Calculated properties

[HSE06+SOC] Ga2GeS (space group I-42d, #122): relaxation-time-normalized electrical conductivity of the undoped crystal at 900 K = 0.00059 ×10¹⁸ per Ω m s
[DFT (r2SCAN)] CsEuW2O8 (cesium europium tungsten oxide) (space group C2/c, #15): E_f = -2.60 eV per atom
[DFT (r2SCAN)] Mg2WCo5B2 (space group P4/mbm): Co–B nearest-neighbor distance = 2.02 Å, W–Co nearest-neighbor distance = 2.51 Å, Mg–B nearest-neighbor distance = 2.59 Å
[DFT (r2SCAN)] BaSr2 (space group Cmcm): resistivity–mean free path product along the worst axis = 145 ×10⁻¹⁶ Ω m², transport spin polarisation = 43 %
[r2SCAN+rVV10] Pu2BrCl8 (space group P-1): volume = 28.8 Å3/atom
[DFT (r2SCAN)] V12Sn3P (space group Pmmm): average volume of vanadium atoms by Bader partitioning = 12.4 Å³, average volume of tin atoms by Bader partitioning = 22.0 Å³, average volume of phosphorus atoms by Bader partitioning = 18.2 Å³
[HSE06+BSE] Ba3Hf2TiO9 (barium hafnium titanium oxide) (space group P-3m1, #164): binding energy of the lowest zero-momentum exciton = 0.643 eV, BSE refractive index at 589 nm = 2.300
[DFT (r2SCAN)] Ba7Ir6O19 (barium iridium oxide) (space group C2/m, #12), (0 0 1)-oriented surface: WF = 2.60 eV